According to r2SCAN+rVV10, amorphous Si88Zr12 oxynitride with 72% N (remark: a learned potential made the glass; this method failed its lab check; its conductivities tend to be low) has a κ_AF(100 K) of 0.419 W m-1 K-1, a κ_AF(150 K) of 0.658 W m-1 K-1, a κ_AF(200 K) of 0.845 W m-1 K-1, a κ_AF(250 K) of 0.987 W m-1 K-1, a κ_AF(400 K) of 1.24 W m-1 K-1 and a κ_AF(500 K) of 1.34 W m-1 K-1. At the a learned potential level, amorphous SiAlON (25.1 at.% Si, 14.1 at.% Al, 39.5 at.% O and 21.3 at.% N) shows a mass density ρ_m of 2.736 g cm⁻³, an atomic density of 81.730 atoms/nm³ and a mean cation co-ordination number of 4.089. According to r2SCAN+rVV10, PtCoO2(01-12)/tetragonal GeO2(110) (remark: this method failed a lab check: work of separation) has an interfacial work of separation of 1.46 J/m². At the r2SCAN+rVV10 level, P6/mmm LaGa2(0001) on P-3m1 HfS2(0001) shows a closest atomic contact across the interface of 2.71 angstrom and an interface dipole potential of -1.84 eV. According to r2SCAN+rVV10, FrPb2F5 (I4/mmm) has a conduction-band effective mass parallel to the ab plane of 0.33 mₑ and an electron effective mass along [001] of 0.89 mₑ. At the r2SCAN+rVV10 with HSE06 band edges level, Al on the Cd site in defect chalcopyrite CdAl2Te4 shows a no-phonon line energy for hole trapping by the defect in charge state -1 of 2.08 eV, an E_rel (h⁺ capture at q = -1) of 0.68 eV, a PL peak position for radiative hole capture by the -1 charge state of 1.40 eV and a PL band width W(300 K) for hole capture by the -1 state of 0.45 eV. At the r2SCAN level, a random mixed crystal of Fe1.5V1.5Se4 (C2/m) shows a formation energy per atom of -0.7 eV atom⁻¹. At the r2SCAN+U level, CaCoGe2O6 (C2/c) shows a ratio of bulk modulus to shear modulus of 2.12, a longitudinal wave velocity of 6.12 km/s, a transverse acoustic velocity of 3.29 km/s, a mean sound velocity v_m of 3.68 km/s, a characteristic Debye temperature Θ of 479 K and a minimal lattice thermal conductivity (k_min) of 1.4 W m-1 K-1. According to r2SCAN, 3C-SiC(110) covered by ScGa2 has an interfacial energy of 1.77 J/m². According to r2SCAN+rVV10, C10H8CoN2O6V2 (P-1) has a compression modulus of 27 GPa. According to r2SCAN, Cu2CdGeS4 (I-42m) has a formation energy per atom of -0.5 eV atom⁻¹. According to r2SCAN, AgAs3O8 (C2/m) has an electron effective mass along [010] of 0.33 mₑ, an effective electron mass at 15° to the [10−1] direction of 0.49 mₑ and an effective electron mass at 18° to the [101] direction of 0.64 mₑ. At the a dielectric-dependent hybrid + SOC level, the interface of NaNb0.75Ta0.25O3 with KNbO3, (001) orientation, at the in-plane lattice constant of KNbO3 (remark: this method failed a lab check: barrier for electrons) shows a CBM of the second layer relative to the first layer of -0.331 eV. According to r2SCAN, Sc3In2Al3N8 (P3m1) has a formation energy per atom of -1.2 eV atom⁻¹. At the rMS-RPBEl level, a neutral native C interstitial in Hf3NbAl2C2 (P3m1) (simulation box of 32 atoms) shows a N(E) within ~0.4 eV of E_F of 0.355 states/eV per atom. At the r2SCAN+rVV10 level, C14H16N14Zn (C2/m) shows a vibrational Helmholtz free energy at 50 K of 202 meV per atom, a vibrational Helmholtz free energy at 100 K of 201 meV per atom, a vibrational Helmholtz free energy at 200 K of 195 meV per atom, a vibrational Helmholtz free energy at 298 K of 185 meV per atom, a vibrational Helmholtz free energy at 600 K of 137 meV per atom and a vibrational Helmholtz free energy at 1000 K of 36 meV per atom. At the r2SCAN level, Y2Pt3Al5 (Cmc21) shows an elastic stiffness constant C44 of 37.3 GPa, an elastic stiffness constant C55 of 52.6 GPa and an elastic stiffness constant C66 of 60.2 GPa. At the r2SCAN level, LiLaF4 (I41/a) shows a cell volume per atom of 14 Å^3/atom. According to r2SCAN, Y2AuGa (P4/mmm) has an imaginary part of the dielectric constant due to interband transitions at 0.5 eV of 25, an imaginary part of the dielectric constant due to interband transitions at 0.75 eV of 27, an imaginary part of the dielectric constant due to interband transitions at 1 eV of 22, an imaginary part of the dielectric constant due to interband transitions at 1.25 eV of 28, an imaginary part of the dielectric constant due to interband transitions at 1.5 eV of 32 and an imaginary part of the dielectric constant due to interband transitions at 2 eV of 20. At the HSE06+D3 level, H2HgF4 (C2/m) (at 3 GPa) (remark: doubtful: two programs disagree under rVV10; without LO-TO splitting) shows an ω_max(Γ) of 2175 cm-1. According to HSE06, MgCd2Se3 (Cmc21) has a calculated direct gap E_g^dir of 2.23 eV, a D_calc of 4.80 g cm⁻³ and a decomposition energy (negative if stable) of 2 meV per atom. According to r2SCAN, MgHfPt (P4/nmm) has an average Bader volume of Mg of 6.3 Å3, an average Bader volume of Hf of 14.8 Å3 and an average Bader volume of Pt of 35.4 Å3. At the r2SCAN level, AgAuAl2O4 (P-6m2) shows a % change in a per 1% change in cell volume of 0.39 and a Δc/c_0 in percent at a ΔV/V_0 of 1% of 0.23. According to r2SCAN with HSE06 band edges, Li substituting for Zn in Zn4SeS3 (R3m) (at (0, 0, 0.75) on Wyckoff site 3a, growth optimized to form this defect) has an energy of defect formation with the Fermi level at the gap centre of -0.24 eV.